Simulation summary

C2Hf4InTe (space group #187); r²SCAN; spectral position of the reflectivity minimum 410 nm; reflectivity at the dip wavelength 36 %